DFT results

Formula, Symmetry, Functional, Isochoric heat capacity (50 K) [J/(mol K)], Isochoric heat capacity (100 K) [J/(mol K)], Isochoric heat capacity (200 K) [J/(mol K)], Isochoric heat capacity (298 K) [J/(mol K)], Isochoric heat capacity (600 K) [J/(mol K)], Isochoric heat capacity (1000 K) [J/(mol K)]
SrSc2Si3O10, P21/m, r²SCAN, 30, 98, 203, 267, 350, 379
Ho2Te4O11, #15, r²SCAN, 71, 165, 277, 333, 394, 413